DFT results

a learned potential, harmonic, at constant volume, on a structure that the potential relaxed and DFT didn't run on BaHf(BO₃)₂ (space group R3̄, #148) finished: harmonic heat capacity at 298 K by a learned potential = 162 J/(mol K)